Within r2SCAN, Sc2WC2 (space group C2/c, #15) is found to have a mean distance from the W site to its 4 nearest neighbours of 2.081 Å.

ordered Sn0.5Ge0.5Te (space group R3m, #160) was studied in phonons at Γ and the response to a field (r2SCAN), where its static permittivity, as AMSET was given it equals 79.6 and its polar phonon's effective energy equals 17 meV.

A (11-20) slab of Gd6MoO12 (space group R-3, #148) (terminated by Gd over O) was studied in r2SCAN, where its outer atoms move out from slab middle (Gd) equals -0.18 Å.

Fe15GaGe4 (space group P4/mmm, #123) was studied in r2SCAN, where its log moment slope with log volume equals 0.64 and its hydrostatic bulk modulus equals 163 GPa.